Simulation summary

When KLiMg3O4 (Cm) is calculated with HSE06 hybrid DFT, the mean distance from the K site to its 2 nearest neighbours is 2.802 Å.